DFT results

Within HSE06, Hf4O2SnZn (P-6m2) is found to have a density of states within about 0.2 eV of the Fermi level of 0.484 states/eV per atom.

Within LDA, SSc2Se (R3m) is found to have a density of states within about 0.2 eV of the Fermi level of 0.208 states/eV per atom and a mean Fermi velocity of 2.880 10⁵ m/s.

Within LAK, Bi2Ga2Te5 (P-3m1) is found to have a density of states within about 0.2 eV of the Fermi level of 0.314 states/eV per atom.

CMo2Sn (R3m) was studied in PBEsol, where its density of states within about 0.2 eV of the Fermi level equals 0.687 states/eV per atom and its mean Fermi velocity equals 4.046 10⁵ m/s.

Au2Cu3In (P-6m2) (lattice parameters set to Au2Ag3In values) was studied in r2SCAN+SOC (remark: doubtful: a control may not isolate what it is meant to, or may not be quite as described), where its density of states within about 0.2 eV of the Fermi level equals 0.307 states/eV per atom.

NbTiZn4 (F-43m) (-4.5% equibiaxial strain in (001), other strain components zero) was studied in r²SCAN, where its density of states within about 0.2 eV of the Fermi level equals 0.921 states/eV per atom, its energy relative to the unstrained cell equals 71.84 meV/atom and its mean in-plane stress, positive in tension equals -18.88 GPa.

Within PBEsol, MoN2Ti3 (Imm2) (remark: doubtful: the average over energy may be far from the value at the Fermi level itself, and can even change the other way) is found to have a density of states within about 0.2 eV of the Fermi level of 0.698 states/eV per atom.

Within optB88-vdW, AsSbSnZn (R3m) is found to have a density of states within about 0.2 eV of the Fermi level of 0.058 states/eV per atom.